Simulation summary

PdClF3 in P1 / r²SCAN+rVV10 / energy above hull 83 meV/atom / cohesive energy 2.84 eV/atom / states at Fermi level 0.27 per eV per atom / unenhanced Sommerfeld coefficient 3.15 mJ/(mol K²) / density 3.79 g/cm³
Pd5GaAl2 in Pbam / DFT-r2SCAN / energy above hull 6 meV/atom / cohesive energy 4.59 eV/atom / states at Fermi level 0.38 per eV per atom / unenhanced Sommerfeld coefficient 7.12 mJ/(mol K²) / density 9.47 g/cm³
Ca4AgIn in P21/m / DFT-r2SCAN / energy above hull 70 meV/atom / cohesive energy 2.57 eV/atom / states at Fermi level 0.67 per eV per atom / unenhanced Sommerfeld coefficient 9.54 mJ/(mol K²) / density 3.37 g/cm³
Ni5AlSb in P4/mmm / DFT-r2SCAN / energy above hull 49 meV/atom / cohesive energy 4.47 eV/atom / states at Fermi level 0.33 per eV per atom / unenhanced Sommerfeld coefficient 5.46 mJ/(mol K²) / density 8.15 g/cm³ / formation energy with spin-orbit coupling -0.264 eV/atom